Calculated properties

Lu2IrSiTe [#160] by r2SCAN meta-GGA → unit cell volume (hexagonal axes) 340.4 Å³, number of formula units Z 3
Pb7SnSe8 [Fm-3m] by PET-MAD-S 1.6 (machine-learned potential) → unit cell volume (Z = 4) 1877 Å³
BiScO4 [I41md] by r2SCAN meta-GGA → volume of the unit cell 311.0 Å³, number of atoms in the cell 24
Ni2Sn3 [P-3m1] by HISS (remark: doubtful: it relaxed to a cell whose proportions differ from the given one's by over 8%) → cell volume V 91.16 Å³, number of formula units Z 1
TeSe [#3] by vdW-DF2 → unit cell volume (Z = 3) 207.8 Å³
La3CuSnS7 [P63] by r2SCAN meta-GGA → unit cell volume (Z = 2) 567.7 Å³
Pt2PdSe6 [#163] by rVV10 → unit cell volume (18 atoms) 390.0 Å³, volume per atom 21.67 Å³
Cd3PrBi2 [#164] by DFT (PBEsol) → unit cell volume (Z = 1) 156.4 Å³
NiAu5 [#12] by PET-OMat-S (machine-learned potential) → unit cell volume (Z = 2) 201.3 Å³
ScAlN2 [#115] by PW91 → unit cell volume 50.28 Å³, number of formula units Z 1, volume per atom 12.57 Å³
K2MnO3 [#63] by r²SCAN+U → volume of the conventional unit cell 363.6 Å³, number of formula units Z 4, volume per atom 15.15 Å³
Ba2ZnO3 [#15] by HSE06 hybrid DFT → conventional cell volume 837.6 Å³, number of formula units Z 8, volume per atom 17.45 Å³
Cu5MnGa6O13 [#187] by r²SCAN+U → volume of the conventional unit cell 274.5 Å³, number of formula units Z 1
Mo3ZrN4 [P-6m2] by optB88-vdW → volume of the conventional unit cell 85.14 Å³, number of atoms in the cell 8
Ca6MnO8 [#225] by r2SCAN meta-GGA → unit cell volume 823.2 Å³, number of formula units Z 4, volume per atom 13.72 Å³
CsAuSe [#63] by r²SCANh → cell volume 441.5 Å³, number of atoms in the cell 12
Sn4Se5S [#10] by rVV10 → cell volume V 266.1 Å³, number of atoms in the cell 10
Mg2Ni3O8 [#12] by r²SCAN+U → conventional cell volume 250.4 Å³, number of atoms in the cell 26
CuRhP [#189] by SevenNet-l3i5 (machine-learned potential) → conventional cell volume 114.0 Å³, number of atoms in the cell 9
HfZn7 [Fm-3m] by r2SCAN meta-GGA → unit cell volume (Z = 4) 500.1 Å³
Cd5HgS3Te2Se [#8] by Stillinger-Weber (force field) → unit cell volume (Z = 2) 674.4 Å³, volume per atom 28.10 Å³
RePt8 [#139] by PET-OMat-S (machine-learned potential) → unit cell volume (Z = 2) 278.9 Å³, volume per atom 15.50 Å³
NiCo2S4 [Fd-3m] by r2SCAN meta-GGA → cell volume (56 atoms) 804.2 Å³, volume per atom 14.36 Å³
CsLaSnF6 [#150] by PET-MAD-S 1.6 (machine-learned potential) → conventional cell volume 315.4 Å³, number of atoms in the cell 18
TiNb2Si3Ge3 [C2] by SG4 → unit cell volume (18 atoms) 268.1 Å³
NSe [#14] by rev-vdW-DF2 → conventional cell volume 142.9 Å³, number of formula units Z 4, volume per atom 17.86 Å³
RbBa4Au5 [#63] by DFT (PBE) → unit-cell volume (Z = 4) 1403 Å³
YPtAs [#186] by HSE06 hybrid DFT → volume of the unit cell 120.2 Å³, number of formula units Z 2
La6Al2O [#225] by MACE-MPA-0 (machine-learned potential) → unit cell volume (36 atoms) 1020 Å³
1T-tin disulfide by vdW-DF2 → cell volume V (Z = 1) 77.10 Å³
Cd4Al3GaBi4Te4 [#160] by SevenNet-0 (machine-learned potential) → unit cell volume (hexagonal axes) 1688 Å³, number of formula units Z 3
Ba5Al2Sb6 [#55] by r²SCAN+rVV10 → unit-cell volume 955.8 Å³, number of formula units Z 2